Computed values

compound & space group & system & theory & remark & result \\
\hline
rhombohedral Mn3WO6 & R-3 & - & r2SCAN+U & - & magnetic moment 0.50 μB/atom \\
monoclinic Cs3Al2Sb3 & P2_1/m & Gd substitutional on Cs, crystallographic site 2e, x/a = 0.96, y/b = 0.25, z/c = 0.6 & r2SCAN+rVV10 with HSE06 band edges & 4f levels left out & transition level above valence band (+2/+1) 0.50 eV; transition level below conduction band (+2/+1) 0.75 eV; transition level above valence band (+1/0) 0.79 eV; transition level below conduction band (+1/0) 0.47 eV \\
K3ReO5 & P3121 & - & DFT (r2SCAN) & - & hole self-trapping energy 1.53 eV; depth of the self-trapped hole's level 3.14 eV \\
Cs2ReCl4F2 & C2/m & - & r2SCAN+rVV10 & - & sizes of spin moments (with spin-orbit coupling, Re) 1.34 μB \\
orthorhombic CuCrO4 & Imma & - & r2SCAN+rVV10 & - & shear modulus 30.7 GPa; Young's modulus 80.2 GPa; Poisson ratio 0.31; density 4.31 g/cm³; hydrostatic bulk modulus 50.4 GPa; universal anisotropy index 3.6 \\
BaNi5Ge3 & Cmcm & - & DFT (r2SCAN) & - & field gradient Vzz (Ba) 8.68 ×10²¹ V/m²; field gradient's asymmetry (Ba) 0.17; quadrupole coupling size (Ba) 49.6 MHz; highest NQR line (Ba) 24.9 MHz \\
tetragonal BaMn2Bi2(101) slab & I4/mmm & terminated by Bi over Mn & r2SCAN+rVV10 & - & moment within spheres of topmost atoms (Mn) 4.28 μB \\
trigonal ZrWSe2Te2 & P3m1 & - & vdW-DF2 & - & theoretical band gap 0.00 eV \\